{"compound": "Au1 Cs1 S3 U1", "space_group": "Cmcm", "method": "r2SCAN+rVV10", "effective density of valence states at 300 K [per cm³]": 1.9e+20, "distance to the next valence band of its spin [eV]": 0.00, "distance to the valence top of the other spin [eV]": 0.90}
{"compound": "S8 Tl1 V5", "space_group": "Cm", "method": "DFT (r2SCAN)", "effective density of valence states at 300 K [per cm³]": 3.5e+19, "distance to the next valence band of its spin [eV]": 0.31, "distance to the valence top of the other spin [eV]": 0.12}